Calculated properties

Task: estimate the r2SCAN+SOC result for Mg3Sc in P63/mmc.
Answer: mean density of states in a window of roughly ±0.2 eV centred on EF 0.882 states/eV per atom

Task: estimate the N12 result for Sc2PO in R-3m.
Answer: V/N 13.9 Å³/atom